Computed values

SrGe2I6 in C2/m was studied in r2SCAN+rVV10, where its monolayer ionization energy equals 6.32 eV, its electron affinity of an isolated layer equals 3.67 eV, its layer height h from lowest to highest nucleus equals 3.72 Å, its monolayer strain on release from the crystal equals 0.0 %, its bulk interlayer spacing equals 7.00 Å and its minimum interatomic separation between neighbouring layers equals 4.08 Å.